Simulation summary

With r2SCAN with spin–orbit coupling, we obtain for La$_{3}$Ta$_{2}$O$_{2}$N$_{5}$ in I4/mmm a valence spin splitting of 0.00 meV, a valence spin splitting coefficient α of 0.00 eV Å, a conduction spin splitting of 0.00 meV and a conduction spin splitting coefficient α of 0.00 eV Å.

Calculations on C$_{10}$H$_{6}$N$_{8}$ in P2$_{1}$/c with r2SCAN with spin–orbit coupling yield a valence spin splitting of 0.00 meV, a valence spin splitting coefficient α of 0.00 eV Å, a conduction spin splitting of 0.00 meV and a conduction spin splitting coefficient α of 0.00 eV Å.